DFT results

FePd₂Au [No. 123]; r²SCAN; unit cell volume (4 atoms): 60.44 Å³
Ra3Bi2O8 [R-3m]; r²SCAN; unit cell volume (hexagonal axes): 764.8 Å³; number of atoms in the cell: 39
BaCaTi₂O₆ [No. 38]; AM05; unit cell volume: 243.4 Å³; number of atoms in the cell: 20
BTON [No. 26]; r²SCAN; unit cell volume (10 atoms): 141.3 Å³
Er₂B₃C₂ [No. 65]; r²SCAN; unit cell volume (14 atoms): 164.2 Å³; volume per atom: 11.73 Å³
SrMn(PO₄)₂ [No. 15]; r²SCAN+U; unit cell volume (48 atoms): 588.5 Å³
ScIn2AlN4 [C2/m]; GGA-PBEsol; unit cell volume: 179.3 Å³; number of formula units Z: 2
Ag₃InSnBi [No. 146]; HSE; unit cell volume (hexagonal axes, Z = 3): 410.6 Å³
TiIrSi [No. 62]; r²SCAN; unit cell volume: 173.5 Å³; number of formula units Z: 4
Ag₃SCl [No. 146]; r²SCAN; unit cell volume (hexagonal axes, 15 atoms): 324.3 Å³
perovskite rubidium copper trifluoride [No. 140]; HSE03; unit cell volume: 302.8 Å³; number of formula units Z: 4
Ba2SrTi3O9 [Amm2]; GGA-PBEsol; unit cell volume (30 atoms): 371.6 Å³
CeFe₂F₈ [No. 8]; r²SCAN+U; unit cell volume: 288.6 Å³; number of formula units Z: 2
lithium copper vanadate [No. 74]; HSEsol; unit cell volume (28 atoms): 276.9 Å³; volume per atom: 9.890 Å³
θ-CuGa2 [P4/mmm]; r²SCAN; unit cell volume: 45.61 Å³; number of formula units Z: 1; volume per atom: 15.20 Å³
Si₃C₂Sn [No. 1]; PET-OMat-S (machine-learned potential); unit cell volume: 92.09 Å³; number of formula units Z: 1